{"compound": "Cs2MgMn2Te4", "space_group": "P4_2/nnm", "method": "PBE, unrelaxed", "PBE average altermagnetic splitting [eV]": 0.047, "max. AM spin splitting (DFT-PBE) [eV]": 0.37, "largest PBE site magnetic moment [Bohr magnetons]": 4.10}